DFT results

formula & symmetry & theory & result \\
\hline
TiAgIn$_2$ & P4/mmm, #123 & r2SCAN & unscreened plasma energy of free electrons 3.24 eV; least unscreened plasma energy over polarisations 2.89 eV; lowest plasmon 12.28 eV; sunlight absorbed by an opaque piece 46 %; daylight through a 10 nm film 21 %; width of hyperbolic range 0.00 eV \\
Zr$_6$ZnSn$_2$ & P$\bar{6}$2m, #189 & r2SCAN & unscreened plasma energy of free electrons 2.88 eV; least unscreened plasma energy over polarisations 1.94 eV; lowest plasmon 15.93 eV; plasmonic quality −ε1/ε2 at 633 nm 0.09; sunlight absorbed by an opaque piece 47 %; daylight through a 10 nm film 28 % \\
Ba$_6$Ag$_5$Ge & Immm, #71 & r2SCAN & unscreened plasma energy of free electrons 2.66 eV; least unscreened plasma energy over polarisations 2.35 eV; lowest plasmon 8.65 eV; sunlight absorbed by an opaque piece 49 %; daylight through a 10 nm film 43 %; width of hyperbolic range 0.00 eV \\
Pt$_2$SnTe$_3$ & P$\bar{3}$m1, #164 & r²SCAN+rVV10 & unscreened plasma energy of free electrons 4.15 eV; least unscreened plasma energy over polarisations 3.27 eV; lowest plasmon 18.17 eV; plasmonic quality −ε1/ε2 at 633 nm 0.11; sunlight absorbed by an opaque piece 37 %; daylight through a 10 nm film 20 % \\
In2GaBi2 & Ibam & r²SCAN+rVV10 & unscreened plasma energy of free electrons 6.56 eV; least unscreened plasma energy over polarisations 5.24 eV; lowest plasmon 12.23 eV; plasmonic quality −ε1/ε2 at 633 nm 1.2; sunlight absorbed by an opaque piece 17 %; daylight through a 10 nm film 11 % \\
Y$_2$Pd$_5$Pt$_5$ & Pmmm, #47 & r2SCAN & unscreened plasma energy of free electrons 4.71 eV; least unscreened plasma energy over polarisations 3.95 eV; lowest plasmon 8.42 eV; plasmonic quality −ε1/ε2 at 633 nm 0.49; sunlight absorbed by an opaque piece 33 %; daylight through a 10 nm film 22 % \\
Rh$_2$ZnIn & Fm$\bar{3}$m, #225 & r2SCAN & unscreened plasma energy of free electrons 5.64 eV; lowest plasmon 12.99 eV; sunlight absorbed by an opaque piece 43 %; daylight through a 10 nm film 25 %; mean interband ε2 from 800 to 2500 nm 16 \\
Pd$_2$CuGa$_6$ & P$\bar{3}$m1, #164 & r2SCAN & unscreened plasma energy of free electrons 7.31 eV; least unscreened plasma energy over polarisations 6.07 eV; lowest plasmon 14.64 eV; plasmonic quality −ε1/ε2 at 633 nm 0.90; sunlight absorbed by an opaque piece 23 %; daylight through a 10 nm film 26 % \\
Ca2Pt6Sb & C2/m & r2SCAN & unscreened plasma energy of free electrons 3.82 eV; least unscreened plasma energy over polarisations 3.43 eV; lowest plasmon 11.87 eV; plasmonic quality −ε1/ε2 at 633 nm 0.31; sunlight absorbed by an opaque piece 39 %; daylight through a 10 nm film 26 % \\
SrPt$_3$Zn$_2$ & P6/mmm, #191 & r2SCAN & unscreened plasma energy of free electrons 5.42 eV; least unscreened plasma energy over polarisations 3.90 eV; lowest plasmon 6.21 eV; plasmonic quality −ε1/ε2 at 633 nm 0.06; sunlight absorbed by an opaque piece 37 %; daylight through a 10 nm film 22 % \\
ErAu$_4$ & I4/m, #87 & r2SCAN & unscreened plasma energy of free electrons 5.10 eV; lowest plasmon 11.64 eV; plasmonic quality −ε1/ε2 at 633 nm 0.26; sunlight absorbed by an opaque piece 40 %; daylight through a 10 nm film 22 %; width of hyperbolic range 0.00 eV \\
CaPtInSn & C2/m & r2SCAN & unscreened plasma energy of free electrons 4.37 eV; least unscreened plasma energy over polarisations 3.88 eV; lowest plasmon 12.52 eV; sunlight absorbed by an opaque piece 43 %; daylight through a 10 nm film 26 %; width of hyperbolic range 0.00 eV \\